DFT results

Crystal	Symmetry	System	Functional	Result
orthorhombic NiCo2Si2	Pmma, #51	-	r2SCAN+SOC	μ₀M_spin 0.07 T
ZnPbSe2	-	two-dimensional crystal	HSE06+BSE	binding energy E_b of the lowest-energy direct exciton 0.430 eV